| Crystal | Symmetry | Theory | Result |
|---|---|---|---|
| ilmenite cadmium metastannate | - | DFT-r2SCAN | hole effective mass m_h* in the (001) plane 6.6 m_e; effective hole mass along the crystallographic c axis 2.0 m_e |
| Rb2TlFeCl6 | R-3m | r²SCAN+U+rVV10 | hole effective mass m_h* in the (001) plane 0.81 m_e; effective hole mass along the crystallographic c axis 0.40 m_e |
| C6H8Cl2CuN2 | C2/m | r²SCAN+rVV10 | hole effective mass along the b axis 5.6 m_e |
| AlBaTe4Y | P2_1/m | r²SCAN+rVV10 | hole effective mass along the b axis 0.24 m_e; hole effective mass perpendicular to the ab plane 1.8 m_e; hole effective mass along the a axis 2.5 m_e |
| Cl6HgRuTl | C2 | r²SCAN+rVV10 | hole effective mass along the b axis 1.5 m_e; m_h* (4° from c) 1.7 m_e; hole effective mass at 4° from the a* axis 3.8 m_e |
| EuMnOS | P63mc | DFT-r2SCAN | hole effective mass m_h* in the (001) plane 38 m_e |
| KBe2ScCl8 | R-3 | r²SCAN+rVV10 | hole effective mass m_h* in the (001) plane 3.5 m_e |
| F8Fe5O4 | Cmmm | r²SCAN+U | hole effective mass along the a axis 0.67 m_e; hole effective mass along the b axis 3.5 m_e; effective hole mass along the crystallographic c axis 8.0 m_e |
| C30H38N4O6S2 | P-1 | r²SCAN+rVV10 | effective mass of holes at 2° to the a-axis 11 m_e |
| ytterbium dioxide (YbO2) | C2/m | DFT-r2SCAN | hole effective mass along the b axis 8.1 m_e; hole effective mass along the a axis 9.8 m_e |
| Ba2ErInS5 | Cmc2_1 | r²SCAN+rVV10 | hole effective mass along the b axis 0.71 m_e; effective hole mass along the crystallographic c axis 2.9 m_e; hole effective mass along the a axis 3.3 m_e |
| C10H10CoN4O4 | P21/c | r²SCAN+rVV10 | hole effective mass along the b axis 12 m_e |
| Ra2InO3Cl | P4/nmm | DFT-r2SCAN | hole effective mass m_h* in the (001) plane 0.72 m_e |
| C20H14F4O4 | P-1 | r²SCAN+rVV10 | effective mass of holes at 14° to the a-axis 2.6 m_e; effective mass of holes at 17° to the b-axis 5.0 m_e |
| CeCl8CuK2 | P-1 | r²SCAN+rVV10 | m_h* (2° from c) 5.1 m_e |
| InS | P63/mmc | r²SCAN+rVV10 | hole effective mass m_h* in the (001) plane 2.0 m_e; effective hole mass along the crystallographic c axis 0.16 m_e |
| FeO12P3Zr | Pna2_1 | r²SCAN+U | hole effective mass along the a axis 18 m_e |
| MnO6PbPt | P-31c | DFT-r2SCAN | hole effective mass m_h* in the (001) plane 10 m_e; effective hole mass along the crystallographic c axis 1.9 m_e |
| cesium zinc phosphate (CsZnPO4) | Pnma | DFT-r2SCAN | hole effective mass along the b axis 1.9 m_e; effective hole mass along the crystallographic c axis 14 m_e; hole effective mass along the a axis 21 m_e |
| SrSn4Te6 | P1 | r²SCAN+rVV10 | hole effective mass at 10° from the a* axis 0.29 m_e; hole effective mass m_h* at 26° to the [01−1] axis 0.84 m_e; hole effective mass m_h* at 5° to the [011] axis 0.93 m_e |
| Se2Cl2 | P21/c | r²SCAN+rVV10 | m_h* (9° from c) 1.7 m_e; hole effective mass at 9° from the a* axis 6.0 m_e; hole effective mass along the b axis 18 m_e |
| strontium thiogallate (SrGa2S4) | I422 | DFT-r2SCAN | hole effective mass m_h* in the (001) plane 0.87 m_e; effective hole mass along the crystallographic c axis 1.3 m_e |
| B2BaSe6 | Cmce | DFT-r2SCAN | effective hole mass along the crystallographic c axis 0.51 m_e; hole effective mass along the a axis 0.86 m_e; hole effective mass along the b axis 1.4 m_e |
| RbSeS2 | P1 | r²SCAN+rVV10 | hole effective mass m_h* at 4° to the [10−1] axis 0.48 m_e; hole effective mass m_h* at 21° to the [1−10] axis 3.5 m_e; hole effective mass m_h* at 17° to the [011] axis 6.5 m_e |